Formula; Space group; Case; Theory; Remark; Result
KHgInCl6; P-31c; -; r²SCAN+rVV10; -; "K-site Vzz -0.42 ×10²¹ V/m²; EFG asymmetry parameter η at the K site 0.00; magnitude of e²qQ/h at the K site 0.609 MHz; highest pure quadrupole resonance frequency of potassium 0.304 MHz; In-site Vzz -0.38 ×10²¹ V/m²; EFG asymmetry parameter η at the In site 0.00"
rutile TiO2; P42/mnm, No. 136; substitutional Ru impurity at the Ti site; r²SCAN with HSE06 band edges; -; "unpaired-electron count n_unp at a net charge of +4 0.00; unpaired-electron count n_unp at a net charge of +3 1; unpaired-electron count n_unp at a net charge of +1 3; unpaired-electron count n_unp at a net charge of 0 2; unpaired-electron count n_unp at a net charge of -1 1"
Pm-3m LaMg(110) on I-42d MgSiAs2(110), fit 2; -; -; r²SCAN+rVV10 with HSE06 band edges; this method failed a lab check: a barrier's change between two metals on one substrate; "n-type Schottky barrier height 0.527 eV; p-type Schottky barrier height 1.23 eV"
SrPd2InSi; P4/nmm; -; r²SCAN; -; "bandwidth of hyperbolic dispersion 0.00 eV; average interband contribution to Im(ε) in the 800–2500 nm range 35"
rhombohedral HgTiO3; R-3c, No. 167; -; a fit to the RPA's screening (on r²SCAN's bands); -; inverse range of the dielectric screening 1.47 Å⁻¹
tetragonal Au4InBi2Sb; I4/mmm, No. 139; -; r²SCAN+rVV10; -; "reflectance at 450 nm 83 %; reflectance at 550 nm 82 %; reflectance at 633 nm 83 %; reflectance at 650 nm 83 %"
monoclinic Y2RhGe; P21/m, No. 11; -; r²SCAN; -; "NN Rh–Ge separation 2.67 angstrom; NN Y–Rh separation 2.89 angstrom"
Ag4(SO4)Te; P213; -; r²SCAN+rVV10; -; "highest AO figure of merit for longitudinal acoustic waves 17.42 10⁻¹⁵ s³/kg; largest Brillouin scattering figure of merit n⁷p²/ρv 513.7 10⁻⁹ m² s/kg; pressure derivative of the average refractive index (dn/dP) 12.06 10⁻³ per GPa; largest stress-optical coefficient 26.1 per TPa"
a-(TiO2)0.62(MgO)0.38; -; -; r²SCAN+rVV10; "a learned potential made the glass; this method failed its lab check; its conductivities tend to be low"; "Allen-Feldman thermal conductivity at room temperature 1.30 W/mK; thermal diffusivity at room temperature 0.479 mm²/s"
tetragonal CH4N2O; P4/nmm, No. 129; -; RS-DDH; -; calculated band gap Eg 8.18 eV
hexagonal Pr3UO6Cl3; P63/m, No. 176; calculated at 300 K; r²SCAN; -; "median group speed of heat-carrying modes in the direction of poorest heat conduction 1.9 km s⁻¹; median phonon scattering time for heat-carrying modes in the direction of poorest heat conduction 7.6 ps"
W70Si13B17 metallic glass (at.%); -; -; r²SCAN; "a learned potential made the glass; this method failed its lab check"; total thermal conductivity κ_tot at 600 K 9.35 W/mK
monoclinic La2SiO5; P21/c, No. 14; Si-site vacancy; r²SCAN with HSE06 band edges; further charges may be stable; "zero-phonon transition energy for electron capture by the q = -3 defect 3.56 eV; Franck–Condon relaxation energy on electron trapping by the -3 charge state 1.78 eV; mean phonon energy Eph for capture of an electron by the -3 charge state 45 meV; Huang–Rhys factor S (lower bound, electron capture, q = -3) 39.8; classical energy barrier to non-radiative electron capture by the defect in charge state -3 0.44 eV; photoluminescence peak energy for radiative recombination of a conduction-band electron with the defect in charge state -3 1.78 eV"
hexagonal Ba3MgTiWO9; P63mc, No. 186; -; r²SCAN; -; "frequency of the strongest Raman-active phonon 825 cm⁻¹; area percentage of the strongest Raman peak 31; scattering efficiency of the strongest Raman-active phonon 240 ×10⁻⁹ per cm per sr; total Raman scattering efficiency 770 ×10⁻⁹ per cm per sr; directionally averaged high-frequency permittivity 4.14"
a-(Y2O3)0.372(ZrO2)0.423(Lu2O3)0.088(TiO2)0.117; -; -; r²SCAN+rVV10; "a learned potential made the glass; this method failed its lab check; its conductivities tend to be low"; "Allen-Feldman thermal conductivity at room temperature 0.908 W/mK; thermal diffusivity at room temperature 0.376 mm²/s"
hexagonal PrP3O9·3H2O; P-6, No. 174; -; r²SCAN; -; E_form -2.03 eV per atom